compound & space group & case & theory & remark & result & experiment \\
\hline
Ag2MnF6 & No. 136 & - & r2SCAN+U & - & average electron effective mass 1.50 m_0 & - \\
Au2SbF8 & No. 12 & - & r2SCAN+rVV10 & - & computed energy gap including spin-orbit interaction 0.00 eV & - \\
Hg2OCl & No. 15 & CB electrons & HSE06 with spin–orbit coupling & - & Seebeck coefficient S at T = 900 K and doping concentration 1e+18 cm⁻³ -723 uV/K; Seebeck coefficient S at T = 900 K and doping concentration 1e+19 cm⁻³ -524 uV/K; Seebeck coefficient S at T = 900 K and doping concentration 1e+20 cm⁻³ -326 uV/K; Seebeck coefficient S at T = 900 K and doping concentration 1e+21 cm⁻³ -132 uV/K & - \\
Ti4RuS8 & No. 12 & - & r2SCAN & - & average interband ε₂ between 800 and 2500 nm 16 & - \\
GeTaTe6 & No. 12 & - & r2SCAN+rVV10 & - & closest Ge–Te contact distance 2.69 Å; closest Ge–Ta contact distance 2.71 Å; closest Ta–Te contact distance 2.86 Å; shortest Te–Te bond length 2.93 Å & - \\
Pr2Tl & No. 59 & (001) slab, outermost layer 2 Pr, subsurface Pr & r2SCAN & - & work function Φ 2.80 eV & - \\
BaSrMgB2S6 & Cm & -1% biaxial strain in the (100) plane & HSE06 & - & computed E_g (direct) 2.640 eV & - \\
perovskite potassium copper fluoride & No. 140 & - & RPBE & the highest of several in any direction & ω_LO(Γ) 490 1/cm & - \\
Fe2Pt3Pd2 & No. 12 & on the lattice of Fe2Pt3Ni2 & PBEsol & - & D(E) averaged from about 0.2 eV below to about 0.2 eV above E_F 0.982 states/eV per atom; spin polarization near E_F -12.85 %; maximum site-projected spin moment 2.849 μ_B & - \\
Zn4B6O12Se & I-43m & - & r2SCAN & - & powder SHG coefficient 0.70 pm/V; max. d_SHG (all polarizations parallel) 0.95 pm/V; index of refraction (n) 1.829; Miller's ratio 0.054 pm/V & - \\
Tl3Y5O12 & No. 32 & point defect V_O^{0}, O-rich & HSE06 & - & defect formation enthalpy ΔH_f 2.21 eV & - \\
Bi2TaNbO8 & No. 3 & - & MACE-MPA-0 (machine-learned potential) & - & volume 13.9 Å3/atom & - \\
cubic boron arsenide & No. 216 & V_As–H_i pair & HSE06 & v_As–H_i(0) can rearrange into a lower defect; v_As–H_i can rearrange into a lower defect; v_As(0) can rearrange into a lower defect & pairing energy for E_F at midgap (energy cost of separating the pair) 3.91 eV; pairing energy for neutral pair from neutral constituents (energy cost of separating the pair) 3.91 eV & - \\
Ga7P3As3Sb & No. 160 & +2.4% uniaxial strain along [0001] & PBEsol & - & lowest Γ-point phonon frequency excluding acoustic modes (imaginary reported as negative) 33.24 1/cm & - \\
SrCO3 (strontium carbonate) & No. 44 & - & PBEsol & - & lowest Γ-point phonon frequency excluding acoustic modes (imaginary reported as negative) 101.4 1/cm; average ε_∞ 2.761; n_∞ (orientational average) 1.662 & SrCO3 (Pnma): refractive index = 1.61 (at 589 nm) \\
La0.49Hf0.26Ba0.25O1.229N0.184 glass & - & - & r2SCAN+rVV10 & a learned potential made the glass; this method failed its lab check; its conductivities tend to be low & Allen–Feldman thermal conductivity κ_AF at 300 K 0.640 W/m-K; heat diffusivity at 300 K 0.325 mm²/s & - \\